PET-OMat-S (machine-learned potential) run on Sr6PtBi2 (space group P-62m) finished: unit-cell volume = 334.9 Å³, number of atoms in the cell = 9
PET-OMat-S (machine-learned potential) run on Ti3Nb2Ru5 (space group No. 123) finished: cell volume (10 atoms) = 151.8 Å³
r2SCAN run on LaRu2SiAs (space group No. 107) finished: conventional cell volume (Z = 2) = 182.0 Å³
r²SCAN+rVV10 run on Ta8W3Re5S2 (space group P4mm) finished: conventional cell volume = 290.0 Å³, number of formula units Z = 1, volume per atom = 16.11 Å³
MACE-MPA-0 (machine-learned potential) run on MgSiSb2 (space group Pna21) finished: cell volume V (Z = 4) = 497.5 Å³
HSE06 run on NaLiLu2O4 (space group C2/c) finished: conventional cell volume (32 atoms) = 398.7 Å³
LDA run on In2AlP2As (space group No. 8) finished: conventional cell volume (24 atoms) = 575.5 Å³
GFN1-xTB (tight binding) run on Al2Ga2PAs2Sb (space group No. 1) finished: cell volume (8 atoms) = 187.8 Å³
r2SCAN run on CuPdPtS4 (space group No. 74) finished: unit cell volume (Z = 4) = 496.4 Å³
r²SCANh run on Sc5AsS6 (space group No. 1) finished: volume of the conventional unit cell (12 atoms) = 255.4 Å³
r²SCAN+U run on Fe3TiO6 (space group Cm) finished: conventional cell volume (80 atoms) = 907.2 Å³, volume per atom = 11.34 Å³
PBEsol run on PdSi (space group No. 129) finished: conventional cell volume (Z = 2) = 55.87 Å³